Simulation summary

DFT-r2SCAN gives Sc4MgB6 in Cmmm (spin-orbit: if heavy) a phonon-limited resistivity at 300 K along the most conductive direction (r2SCAN, with any spin-orbit correction) of 16.10 uOhm cm, a r2SCAN electrical resistivity anisotropy ratio (max/min, including any SOC correction) of 8.29, a phonon-limited electrical resistivity at 77 K from the Ziman formula of 1.30 uOhm cm, a (1/ρ)(dρ/dT) of the phonon-limited resistivity at 300 K in r2SCAN with any SOC correction of 0.497 % per K, a Drude momentum relaxation time of electrons at 300 K in r2SCAN, with any spin-orbit coupling correction included of 15.2 fs and a plasma frequency (r2SCAN, with any SOC correction) of 3.57 eV.

DFT-r2SCAN predicts that ruthenium(VI) oxide (RuO3) in P6322 has a phonon-limited resistivity at 300 K along the most conductive direction (r2SCAN, with any spin-orbit correction) of 23.19 uOhm cm.

DFT-r2SCAN predicts that ScZrN2 in R-3m (spin-orbit: if heavy) has a phonon-limited resistivity at 300 K along the most conductive direction (r2SCAN, with any spin-orbit correction) of 12.97 uOhm cm, a r2SCAN electrical resistivity anisotropy ratio (max/min, including any SOC correction) of 1.08, a Ziman resistivity ρe-ph at T = 77 K (r²SCAN plus SOC correction, if any) of 0.72 uOhm cm, a (1/ρ)(dρ/dT) of the phonon-limited resistivity at 300 K in r2SCAN with any SOC correction of 0.476 % per K, a Drude momentum relaxation time of electrons at 300 K in r2SCAN, with any spin-orbit coupling correction included of 8.6 fs and a plasma frequency (r2SCAN, with any SOC correction) of 6.55 eV.